DFT results

- α-AgVO3 (C2/c): DFT (r2SCAN) heat capacity at 50 K and constant volume 31.0 J/(mol K), heat capacity at 100 K and constant volume 54.5 J/(mol K), heat capacity at 200 K and constant volume 81.5 J/(mol K), heat capacity at 298 K and constant volume 96.5 J/(mol K), heat capacity at 600 K and constant volume 114.5 J/(mol K), heat capacity at 1000 K and constant volume 120.5 J/(mol K)